Calculated properties

Cs2AgSbCl6 double perovskite in Fm-3m was studied in MACE-MPA-0 (machine-learned potential), where its unit-cell volume equals 1295 Å³ and its number of formula units Z equals 4.

Within r2SCAN, HfV₂H₄ in I4₁/a, no. 88 is found to have a cell volume (28 atoms) of 226.8 Å³.

Na₃DyTm₂Te₆ in C2/m, no. 12 was studied in r2SCAN+rVV10, where its conventional cell volume equals 731.8 Å³ and its number of formula units Z equals 2.

Within vdW-DF-C09, lead titanate (PbTiO₃) in P4mm, no. 99 is found to have a volume of the conventional unit cell (5 atoms) of 61.27 Å³.

InB3N4 in P-43m was studied in LDA, where its unit cell volume equals 62.18 Å³, its number of atoms in the cell equals 8 and its volume per atom equals 7.772 Å³.

BaI₂O₆ in C2/c, no. 15 was studied in PBE, where its unit cell volume (Z = 4) equals 712.1 Å³.

Within MACE-MPA-0 (machine-learned potential), WMoN2 in C2/m is found to have a unit-cell volume of 238.5 Å³ and a number of formula units Z of 6.

baddeleyite-type titanium dioxide was studied in PBEsol, where its volume of the unit cell (Z = 4) equals 114.7 Å³ and its volume per atom equals 9.559 Å³.

K₂Sr₂STe₂ in Immm, no. 71 was studied in PBEsol, where its cell volume (14 atoms) equals 494.2 Å³.

MgIr₂O₆ in Cmmm, no. 65 was studied in MACE-MPA-0 (machine-learned potential), where its cell volume V equals 399.8 Å³ and its number of formula units Z equals 4.

Rb₅CuBiAs in R3m, no. 160 was studied in SevenNet-l3i5 (machine-learned potential), where its volume of the conventional unit cell (hexagonal axes) equals 955.3 Å³ and its number of atoms in the cell equals 24.

Within rVV10, Cr₄SeS₇ in Cm, no. 8 is found to have a unit cell volume of 412.2 Å³ and a number of formula units Z of 2.